Computed values

Ca-Tl-Pb compound Ca4TlPb3 in P4/mmm, no. 123 | r2SCAN | energy above hull: 16 meV/atom | cohesive energy: 2.97 eV/atom | states at Fermi level: 0.41 per eV per atom | unenhanced Sommerfeld coefficient: 7.76 mJ/(mol K²) | density: 6.89 g/cm³ | formation energy with spin-orbit coupling: -0.652 eV/atom
copper germanate (CuGeO3) in C2/m, no. 12 | r²SCAN+rVV10 | vibrational entropy (50 K): 6.0 J/(mol K) | vibrational entropy (100 K): 23.0 J/(mol K) | vibrational entropy (200 K): 60.0 J/(mol K) | vibrational entropy (298 K): 92.5 J/(mol K) | vibrational entropy (600 K): 165.0 J/(mol K) | vibrational entropy (1000 K): 225.0 J/(mol K)